DFT results

At the r²SCAN with HSE06 band edges level, a-Al2O3 with a largely disordered LuNi metal gate (remark: a learned potential made the glass; doubtful) shows a p-type barrier height of 5.302 eV.
At the r²SCAN with hybrid band edges level, amorphous Ca0.8Si0.2O1.2 on GaN (remark: a learned potential made the glass) shows a valence-band edge of GaN above that of Ca0.8Si0.2O1.2 of 0.935 eV.
At the r²SCAN with HSE06 band edges level, a-SiO2 with an Ir3Ta metal gate (remark: a learned potential made the glass; doubtful) shows a p-type barrier height of 4.491 eV.
At the r²SCAN with HSE06 band edges level, a-ZrO2 with a Co3Sc metal gate (remark: a learned potential made the glass; doubtful) shows a p-type barrier height of 4.11 eV.
According to r²SCAN with HSE06 band edges, Mg3Be on amorphous HfSiO4 (remark: a learned potential made the glass; doubtful) has a p-type barrier height of 5.061 eV.
According to r²SCAN with HSE06 band edges, a-Al2O3 with a NbSr metal gate (remark: a learned potential made the glass; doubtful) has a p-type barrier height of 5.08 eV.
At the r²SCAN with hybrid band edges level, amorphous Sc0.7Al0.3O0.91N0.39 on GaN (remark: a learned potential made the glass) shows a valence-band edge of GaN above that of Sc0.7Al0.3O0.91N0.39 of -0.052 eV.
At the r²SCAN with HSE06 band edges level, largely disordered Re3Ca on amorphous HfSiO4 (remark: a learned potential made the glass; doubtful) shows a p-type barrier height of 4.882 eV.
At the r²SCAN with hybrid band edges level, a-Ti0.7Si0.3O2/WS2 monolayer (remark: a learned potential made the glass; this method failed its lab check) shows a valence-band edge of WS2 above that of Ti0.7Si0.3O2 of 3.224 eV.
According to r²SCAN with HSE06 band edges, a-SiO2 with a Pd3Co metal gate (remark: a learned potential made the glass; doubtful) has a p-type barrier height of 4.599 eV.
At the r²SCAN with HSE06 band edges level, a-SiO2 with a Pb3Mg metal gate (remark: a learned potential made the glass; doubtful) shows a p-type barrier height of 5.509 eV.
According to r²SCAN+rVV10 with HSE06 band edges, the rock-salt HoS(100)/orthorhombic BaH2(100) interface (remark: this method failed a lab check: a barrier's change between two metals on one substrate; 4f levels left out) has a p-type barrier height of 3.23 eV.
According to r²SCAN with HSE06 band edges, a-HfO2 with a crystalline Zr3TiN4 metal gate, with 2 interfacial O atoms per nm² (remark: a learned potential made the glass; doubtful) has a p-type barrier height of 3.96 eV.
According to r²SCAN with hybrid band edges, a-Al0.9Hf0.1O1.13N0.28/GaN (remark: a learned potential made the glass) has a valence-band edge of GaN above that of Al0.9Hf0.1O1.13N0.28 of 0.602 eV.
At the r²SCAN with HSE06 band edges level, a-Al2O3 with a Re metal gate (remark: a learned potential made the glass; doubtful) shows a p-type barrier height of 4.014 eV.
At the r²SCAN with hybrid band edges level, amorphous Ca0.7La0.3O1.15 on GaN (remark: a learned potential made the glass) shows a valence-band edge of GaN above that of Ca0.7La0.3O1.15 of 0.518 eV.
At the r²SCAN with HSE06 band edges level, a-ZrO2 with a CaW metal gate (remark: a learned potential made the glass; doubtful) shows a p-type barrier height of 4.35 eV.
At the r²SCAN with hybrid band edges level, a-Ta0.6Nb0.4O2.5/4H-SiC (remark: a learned potential made the glass) shows a valence-band edge of 4H-SiC above that of Ta0.6Nb0.4O2.5 of 2.084 eV.
According to r²SCAN with hybrid band edges, a-Hf0.9Sr0.1O1.9/4H-SiC (remark: a learned potential made the glass) has a valence-band edge of 4H-SiC above that of Hf0.9Sr0.1O1.9 of 2.16 eV.
At the r²SCAN with HSE06 band edges level, a-HfO2 with a Fe3V metal gate (remark: a learned potential made the glass; doubtful) shows a p-type barrier height of 3.85 eV.
At the r²SCAN with HSE06 band edges level, a CuSe2/3C-SiC(100) Schottky contact (remark: this method failed its lab check) shows a p-type barrier height of 2.11 eV.
At the r²SCAN+rVV10 with HSE06 band edges level, Cmcm BaPd(010) on Pnma BiCuS2(001) (remark: this method failed a lab check: a barrier's change between two metals on one substrate) shows a p-type barrier height of 1.04 eV.
According to r²SCAN with HSE06 band edges, a-SiO2 with a Ru3In metal gate (remark: a learned potential made the glass; doubtful) has a p-type barrier height of 5.045 eV.